DFT results

Within DFT (r2SCAN), CaAgAs [P4/nmm] is found to have an As-site Vzz of 10.9 ×10²¹ V/m², an asymmetry parameter of the electric field gradient at As of 0.00, a magnitude of the As quadrupole coupling constant of 82.2 MHz and a highest pure quadrupole resonance frequency of arsenic of 41.1 MHz.